Calculated properties

1. cubic CrIr3 in Pm-3m, cubic: r2SCAN states at the Fermi level per eV per atom of its element (Cr 3d) 0.67, states at the Fermi level per eV per atom of its element (Ir 5d) 0.64
2. orthorhombic Zr2IrAu in Amm2, orthorhombic: r2SCAN states at the Fermi level per eV per atom of its element (Zr 4d) 0.68, states at the Fermi level per eV per atom of its element (Ir 5d) 0.30, states at the Fermi level per eV per atom of its element (Au 5d) 0.073